## TaCo₆Ga (P4/mmm, No. 123)
AM05 results
remark: another spin order may be lower
magnetic moment: 5.40 μB per formula unit

## Cs4SrSn3Se9 (R3)
DFT (r2SCAN) results
magnetic moment: 0.00 μB per formula unit

## TaCr₄Al₃ (P4/mmm, No. 123)
DFT (r2SCAN) results
remark: another spin order may be lower
magnetic moment: 9.49 μB per formula unit

## FeHf₂NbO₈ (Cmm2, No. 35)
hybrid DFT (HSE06) results
remark: another spin order may be lower
magnetic moment: 5.00 μB per formula unit

## CsMoSe₂ (Immm, No. 71)
DFT (r2SCAN) results
magnetic moment: 0.00 μB per formula unit

## PtPdCo2Ni2 (Imm2)
hybrid DFT (HSE06) results
remark: another spin order may be lower
magnetic moment: 6.99 μB per formula unit

## Au₃SBr (Pmma, No. 51)
r2SCAN+rVV10 results
magnetic moment: 0.00 μB per formula unit

## Ca₃LaGaSb₄ (R3c, No. 161)
DFT (r2SCAN) results
magnetic moment: 0.00 μB per formula unit

## MnPoI₆ (P-31m, No. 162)
r2SCAN+U+rVV10 results
magnetic moment: 0.00 μB per formula unit

## RhNi₃ (I4/mmm, No. 139)
hybrid DFT (HSE06) results
remark: doubtful: the cell isn't fully relaxed
magnetic moment: 3.62 μB per formula unit

## MoAu₆Al (P4/mmm, No. 123)
r2SCAN+rVV10 results
remark: not the ground state
magnetic moment: 3.01 μB per formula unit

## BaSr2MgSi2O8 (P-3m1)
r2SCAN+rVV10 results
magnetic moment: 0.00 μB per formula unit